V2S3Se (P3m1) by r2SCAN+D3(BJ)+SOC (remark: another spin order may be lower) -> magnetic moment per formula unit 1.89 μB
La4GeS3 (No. 139) by r2SCAN+rVV10 -> magnetic moment per formula unit 0.00 μB
V3Se2S2 (No. 8) by DFT-PBEsol (remark: another spin order may be lower) -> magnetic moment per formula unit 1.87 μB
scandium selenide (Sc2Se3) (No. 167) by DFT-r2SCAN -> magnetic moment per formula unit 0.00 μB
intermetallic Fe8Ga (No. 139) by DFT-r2SCAN -> magnetic moment per formula unit 20.91 μB
intermetallic MoMnNi2 (No. 139) by PBEsol+SOC (remark: other calculations of this phase find no net moment) -> magnetic moment per formula unit 2.01 μB
intermetallic TiIrCoAl (No. 216) by r2SCAN-L (remark: other calculations of this phase find no net moment) -> magnetic moment per formula unit 1.0 μB
cesium rhodium fluoride (CsRhF6) (No. 148) by HISS (remark: other calculations of this phase find no net moment) -> magnetic moment per formula unit 2.0 μB